First-principles data

Crystal; Symmetry; System; Functional; Remark; Result
Rb2NaBr3; C2/c, #15; -; r²SCAN+rVV10; -; "modulus of the sodium nuclear quadrupole coupling e²Qq/h 1.04 MHz; highest nuclear quadrupole resonance frequency of sodium 0.585 MHz"
Pd4CuTe; Cmcm; -; r2SCAN meta-GGA; -; "spectral reflectance R(λ) at 450 nm 53 %; spectral reflectance R(λ) at 550 nm 60 %; spectral reflectance R(λ) at 633 nm 62 %; spectral reflectance R(λ) at 650 nm 62 %"
Sc4Pd2CuAg; R-3m; -; r2SCAN meta-GGA; -; "ε″ (interband, 0.5 eV) 42; ε″ (interband, 0.75 eV) 15; ε″ (interband, 1 eV) 9.0; ε″ (interband, 1.25 eV) 7.4; ε″ (interband, 1.5 eV) 6.0; ε″ (interband, 2 eV) 5.4"
Pd14PtZn; P4/mmm, #123; -; r2SCAN meta-GGA; -; "mean Bader atomic volume of palladium 15.0 Å3; mean Bader atomic volume of platinum 16.7 Å3; mean Bader atomic volume of zinc 11.1 Å3"
L21 Co2VAl; -; -; PBEsol+DMFT at 600 K with a fixed double counting, paramagnetic; -; "paramagnetic DMFT band gap 0.0 eV; ratio of the DMFT effective mass to the band mass 2.00; γ per formula unit (DMFT) 37.1 mJ/(mol K²); largest instantaneous local magnetic moment along one axis from DMFT 1.85 Bohr magnetons; largest long-lived local moment along one axis in paramagnetic DMFT 0.60 Bohr magnetons"
Mg3Pd4Ga; I4/mmm, #139; -; r2SCAN meta-GGA; -; "mean Bader effective charge QB of Mg 1.59 e; mean Bader effective charge QB of Pd -1.29 e; mean Bader effective charge QB of Ga 0.37 e"
TmCuGa3; I4mm, #107; (112) slab; RPBE; -; RPBE molecular adsorption energy of N2 -0.20 eV
Ni2HfGeO6; R3, #146; -; r²SCAN+U; without LO-TO splitting; highest phonon wavenumber at q = 0 (without LO–TO splitting) 756 1/cm
RbSr3Br7; C2/m, #12; -; HSE06 hybrid DFT; -; calculated bandgap 5.13 eV
SrMg2InO; P4/mmm, #123; -; LAK; -; DOS near EF (about ±0.4 eV) 0.295 states/eV per atom
TiS2; P63mc; -; HSE06+D3(BJ); -; lowest q = 0 optical phonon frequency ν_opt (minus sign if imaginary) 36.90 1/cm
LaYSc3; C2/m, #12; -; r2SCAN meta-GGA; -; "μ_0M_s 0.016 T; spin polarization of the density of states at the Fermi level -6 %"